DFT results

| Formula | Space group | Method | Magnetic moment per formula unit [μB] |
|---|---|---|---|
| La3NiIr2 | Cmcm | r2SCAN meta-GGA | 0.00 |
| MnCoS3 | P-1, No. 2 | r2SCAN meta-GGA | 0.00 |
| Ca2Mg2MnO5 | R-3m | PBE+U | 0.00 |
| AlGa2AsSe3 | Cm, No. 8 | r²SCAN+rVV10 | 0.00 |
| In5AgSe8 | P-42m, No. 111 | r2SCAN meta-GGA | 0.00 |
| ilmenite NaBiO3 | R-3 | HSE06+D3 | 0.00 |
| TaV6Mo2 | C2/m | r2SCAN meta-GGA | 1.46 |
| H3OCoCl3 | P6_3, No. 173 | r2SCAN meta-GGA | 0.00 |